| crystal | symmetry | case | theory | remark | result |
|---|---|---|---|---|---|
| lithium ytterbium selenide (LiYbSe2) | R-3m, #166 | on the lattice of LiYbS2 | DFT-PBEsol | 4f levels left out | harmonic average of the effective mass of holes over crystal directions 0.429 m_0; Voigt–Reuss–Hill shear modulus 47.14 GPa; aggregate Young's modulus Y (VRH) 119.3 GPa; single-crystal elastic constant C11 155.8 GPa; single-crystal elastic constant C12 50.38 GPa |
| bilayer Nb3IrSe8 | - | - | r²SCAN+rVV10 | - | normal traction–separation stiffness 59.1 GPa/nm; shear stiffness per unit area 20.9 GPa/nm; vertical gap between the layers' outermost atomic centres 2.732 Å |